| formula | space group | case | method | remark | result |
|---|---|---|---|---|---|
| NaLiBaGa2O2N2 | No. 10 | - | DFT-LDA | - | calculated band gap 2.28 eV |
| Rb3CeF6 | Fm-3m | - | r²SCAN+U | has imaginary modes | most imaginary phonon frequency -104 cm-1; highest phonon frequency 483 cm-1 |
| (131) YPb2 surface | No. 63 | - | r2SCAN meta-GGA | - | surface energy 0.67 J/m² |
| In6Se7 | P21/m | - | r²SCAN+rVV10 | - | vibrational free energy (50 K) 20 meV/atom; vibrational free energy (100 K) 13 meV/atom; vibrational free energy (200 K) -14 meV/atom; vibrational free energy (298 K) -54 meV/atom; vibrational free energy (600 K) -219 meV/atom; vibrational free energy (1000 K) -497 meV/atom |
| 3R-niobium(IV) selenide | - | biaxially strained by +0.5% in the (0001) plane | BEEF-vdW | - | lowest optical phonon at the zone centre (negative if imaginary) 122.7 cm⁻¹ |
| SrRu2Al10 | No. 63 | - | r2SCAN meta-GGA | - | reflectance (450 nm) 59 %; reflectance (550 nm) 58 %; reflectance (633 nm) 56 %; reflectance (650 nm) 55 % |
| Be2CdZn2S5 | R3m | on the lattice of Be2CdZn2Se5 | r²SCAN+SOC | - | calculated smallest direct gap 2.201 eV |
| TaMnCoAl | No. 216 | 4.5 GPa | r2SCAN meta-GGA | - | calculated smallest direct gap 0.540 eV |